Computed values

| Compound | Symmetry | System | Method | Remark | Result |
|---|---|---|---|---|---|
| KSbSe$_{2}$ | R-3m | - | PBEsol | doubtful | orientationally averaged electronic relative permittivity ε$_{r}$,∞ 10.59; directionally averaged long-wavelength refractive index 3.254 |
| Sr$_{3}$Nb$_{2}$O$_{7}$ | I4/mmm | - | r2SCAN | has imaginary modes | maximum imaginary frequency in the phonon spectrum (given as negative) -58 cm^-1 |
| Hf$_{3}$TaN$_{2}$ | Cmcm | - | HSE06 | - | computed VBM–CBM gap 0.00 eV |
| MgZrInAl | Pmmm | - | r2SCAN | - | volume-normalised absorption cross-section of a small spherical particle in water over 400–700 nm 13 μm²/μm³; volume-normalised absorption cross-section of a small spherical particle in water over 700–1350 nm 6.0 μm²/μm³ |
| K2La4Cu4S9 | C2/m | - | r2SCAN | - | effective mass of electrons along the crystallographic b axis 0.42 mₑ; electron effective mass along the a axis 0.90 mₑ |
| Rb$_{4}$InHfZr$_{2}$SbO$_{12}$ | P3m1 | - | r2SCAN | - | cell volume per atom 14.4 Å³ per atom |
| RbH$_{2}$PO$_{3}$ (rubidium dihydrogen phosphite) | P2$_{1}$/c | - | r2SCAN shifted to the HSE06 gap | - | n$_{∞}$ 1.52; high-frequency dielectric constant 2.32; real part of the complex refractive index at 589 nm 1.53; Δn(λ → ∞) 0.043; birefringence at a wavelength of 589 nm 0.044; Abbe's number 72 |
| Cu$_{3}$Al | R-3m | - | r2SCAN | - | EFG tensor eigenvalue V$_{zz}$ for Cu 3.00 ×10²¹ V/m²; asymmetry parameter of the electric field gradient at Cu 0.53; Cu NQCC (absolute value) 16.0 MHz; Cu NQR frequency ν$_{NQR}$ (highest line) 8.35 MHz; EFG tensor eigenvalue V$_{zz}$ for Al 0.26 ×10²¹ V/m²; asymmetry parameter of the electric field gradient at Al 0.00 |
| Sr$_{2}$ScNbO$_{6}$ | R-3 | - | LC-ωPBE | - | computed VBM–CBM gap 10.13 eV |
| Nb$_{3}$Si$_{5}$C$_{8}$ | P3m1 | P = 2 GPa | TASK | - | N(E) within ~0.4 eV of E$_{F}$ 0.302 states/eV per atom |
| YbZnGaAl$_{2}$ | I4mm | - | r2SCAN | - | mean atoms-in-molecules (AIM) charge on Yb 1.39 e; mean atoms-in-molecules (AIM) charge on Zn -1.58 e; mean atoms-in-molecules (AIM) charge on Ga -1.82 e; mean atoms-in-molecules (AIM) charge on Al 1.01 e |
| TlFe$_{2}$Se$_{2}$ | Cmcm | - | r2SCAN | - | effective mass of electrons along the crystallographic c axis 1.6 mₑ; effective mass of electrons along the crystallographic b axis 3.0 mₑ; electron effective mass along the a axis 3.6 mₑ |
| Rh$_{2}$S$_{3}$(100)/InP(100) interface | - | - | r2SCAN+rVV10 | - | W$_{sep}$ 1.40 J/m²; shortest interatomic distance across the interface 2.45 Å; interface dipole potential step ΔV 0.945 eV |
| Sc$_{2}$Fe$_{3}$Co | P6$_{3}$/mmc | - | r2SCAN | - | energy width ΔE of the hyperbolic window 0.00 eV; mean ε2 over 800–2500 nm (interband only, no Drude term) 46 |
| NbRuCuAl | F-43m | - | PET-OMAD-S (machine-learned potential) | - | cell volume per atom 14.2 Å³ per atom |
| Ni7Ge4 | Imm2 | - | r2SCAN | - | Fermi-level DOS projected onto Ni 3d orbitals (per eV per Ni atom) 0.59; Fermi-level DOS projected onto Ge 4s orbitals (per eV per Ge atom) 0.036; Fermi-level DOS projected onto Ge 4p orbitals (per eV per Ge atom) 0.28 |